[DFT (r2SCAN)] C15 NaAu2: energy above hull (E_hull) = 0.0 meV atom⁻¹, atomization energy per atom = 3.03 eV atom⁻¹, N(EF) = 0.25 per eV per atom, Sommerfeld constant without mass enhancement = 1.77 mJ/(mol K²), density ρ = 11.46 g/cm3, E_form (SOC) = -0.390 eV atom⁻¹
[r2SCAN+rVV10] Nb3 S4 Se2 in P3m1: energy above hull (E_hull) = 31 meV atom⁻¹, atomization energy per atom = 5.36 eV atom⁻¹, N(EF) = 0.39 per eV per atom, Sommerfeld constant without mass enhancement = 8.37 mJ/(mol K²), density ρ = 4.90 g/cm3
[DFT (r2SCAN)] omega-WB2: energy above hull (E_hull) = 34 meV atom⁻¹, atomization energy per atom = 7.12 eV atom⁻¹, N(EF) = 0.25 per eV per atom, Sommerfeld constant without mass enhancement = 1.74 mJ/(mol K²), density ρ = 12.45 g/cm3, E_form (SOC) = -0.310 eV atom⁻¹; vs expt.: WB2 (hexagonal): density 12.75 g/cm³
[DFT (r2SCAN)] Sr2Ag3 intermetallic in Cmcm: energy above hull (E_hull) = 17 meV atom⁻¹, atomization energy per atom = 2.71 eV atom⁻¹, N(EF) = 0.46 per eV per atom, Sommerfeld constant without mass enhancement = 5.45 mJ/(mol K²), density ρ = 5.74 g/cm3